We ran rev-vdW-DF2 on In2Mg2S3Te2 [P-3m1] and found that its lowest optical phonon frequency at Γ (imaginary shown as negative) is 20.03 cm-1.

When LaRh2Zn4 [I4/mmm] is calculated with HSE06, the lowest optical phonon frequency at Γ (imaginary shown as negative) is 74.66 cm-1.

When CrYF6 [R-3] is calculated with HSE06, the lowest optical phonon frequency at Γ (imaginary shown as negative) is 17.64 cm-1.

When Zr3C2 [P-3m1] (-0.75% biaxial strain in the (11-20) plane) is calculated with r²SCAN, the lowest optical phonon frequency at Γ (imaginary shown as negative) is 121.1 cm-1.